Bi₃AsS₆ in Cmc2₁ by r2SCAN + spin-orbit coupling (remark: The undoped crystal's own electrons and holes change the coefficient by 10 μV/K or more up to 10¹⁸ per cm³ at 900 K, and the second set's often at heavier doping and lower temperature too. Those values hang on the gap, and on giving electrons and holes the same relaxation time. r2SCAN usually makes a gap too narrow. HSE06 gives these bands a gap of 1.38 eV) => thermoelectric power of the undoped crystal parallel to the a axis at 600 K -358 μV K⁻¹, thermoelectric power of the undoped crystal parallel to the a axis at 900 K -207 μV K⁻¹, thermoelectric power of the undoped crystal parallel to the b axis at 600 K 606 μV K⁻¹, thermoelectric power of the undoped crystal parallel to the b axis at 900 K 398 μV K⁻¹, undoped thermopower at 600 K with ∇T along c -284 μV K⁻¹, undoped thermopower at 900 K with ∇T along c -142 μV K⁻¹
1T-ZrSe2 in P-3m1 by r2SCAN + spin-orbit coupling (remark: The undoped crystal's own electrons and holes change the coefficient by 10 μV/K or more up to 10¹⁹ per cm³ at 600 K and up to 10¹⁹ at 900 K, and the second set's often at heavier doping and lower temperature too. Those values hang on the gap, and on giving electrons and holes the same relaxation time. r2SCAN usually makes a gap too narrow. HSE06 gives these bands a gap of 0.80 eV) => thermoelectric power of the undoped crystal parallel to the a axis at 300 K -344 μV K⁻¹, thermoelectric power of the undoped crystal parallel to the a axis at 600 K -174 μV K⁻¹, thermoelectric power of the undoped crystal parallel to the a axis at 900 K -125 μV K⁻¹, undoped thermopower at 300 K with ∇T along c 613 μV K⁻¹, undoped thermopower at 600 K with ∇T along c 379 μV K⁻¹, undoped thermopower at 900 K with ∇T along c 301 μV K⁻¹
lithium samarium copper phosphide (LiSmCu₂P₂) in P3̄m1 by r2SCAN + spin-orbit coupling (remark: The undoped crystal's own electrons and holes change the coefficient by 10 μV/K or more up to 10²¹ per cm³ at 300 K, up to 10²¹ at 600 K and up to 10²¹ at 900 K, and the second set's often at heavier doping and lower temperature too. Those values, of which some even have their sign reversed, hang on the overlap, and on giving electrons and holes the same relaxation time. r2SCAN can close a real gap. In the DFT code and without spin-orbit coupling, HSE06 gives these bands no gap) => thermoelectric power of the undoped crystal parallel to the a axis at 300 K 1 μV K⁻¹, thermoelectric power of the undoped crystal parallel to the a axis at 600 K 5 μV K⁻¹, thermoelectric power of the undoped crystal parallel to the a axis at 900 K 10 μV K⁻¹, undoped thermopower at 300 K with ∇T along c -12 μV K⁻¹, undoped thermopower at 600 K with ∇T along c -22 μV K⁻¹, undoped thermopower at 900 K with ∇T along c -27 μV K⁻¹
BaPdS2 in Cmcm by r2SCAN + spin-orbit coupling (remark: The undoped crystal's own electrons and holes change the coefficient by 10 μV/K or more up to 10¹⁸ per cm³ at 300 K, up to 10¹⁹ at 600 K and up to 10²⁰ at 900 K, and the second set's often at heavier doping and lower temperature too. Those values, of which some even have their sign reversed, hang on the gap, and on giving electrons and holes the same relaxation time. r2SCAN usually makes a gap too narrow. HSE06 gives these bands a gap of 1.19 eV) => thermoelectric power of the undoped crystal parallel to the a axis at 300 K -404 μV K⁻¹, thermoelectric power of the undoped crystal parallel to the a axis at 600 K -329 μV K⁻¹, thermoelectric power of the undoped crystal parallel to the a axis at 900 K -329 μV K⁻¹, thermoelectric power of the undoped crystal parallel to the b axis at 300 K -626 μV K⁻¹, thermoelectric power of the undoped crystal parallel to the b axis at 600 K -386 μV K⁻¹, thermoelectric power of the undoped crystal parallel to the b axis at 900 K -314 μV K⁻¹